Calculated properties

Crystal & Symmetry & Functional & Result \\
\hline
TiRhAu$_{2}$ & No. 129 & r2SCAN & (ρλ)_max (worst transport axis) 14.4 ×10⁻¹⁶ Ω m² \\
SrCa$_{2}$Ni$_{9}$ & No. 166 & r2SCAN & (ρλ)_max (worst transport axis) 20.2 ×10⁻¹⁶ Ω m²; charge-current spin polarization P$_{j}$ 17 % \\
La$_{3}$NiGa$_{3}$Sn$_{2}$ & No. 189 & r2SCAN & (ρλ)_max (worst transport axis) 22.8 ×10⁻¹⁶ Ω m² \\
MnFe2Rh9 & P4/mmm & r2SCAN & (ρλ)_max (worst transport axis) 10.9 ×10⁻¹⁶ Ω m²; charge-current spin polarization P$_{j}$ 14 % \\
Ni$_{5}$CoSe$_{12}$ & No. 12 & r2SCAN+rVV10 & (ρλ)_max (worst transport axis) 45.6 ×10⁻¹⁶ Ω m² \\
Hf$_{3}$Mn$_{4}$Si$_{4}$ & No. 71 & r2SCAN & (ρλ)_max (worst transport axis) 110 ×10⁻¹⁶ Ω m² \\
La6As2Te3Se & C2/m & r2SCAN+rVV10 & (ρλ)_max (worst transport axis) 34.6 ×10⁻¹⁶ Ω m² \\
Ca$_{8}$MgGa$_{2}$ & No. 71 & r2SCAN & (ρλ)_max (worst transport axis) 62.1 ×10⁻¹⁶ Ω m²; charge-current spin polarization P$_{j}$ 1 % \\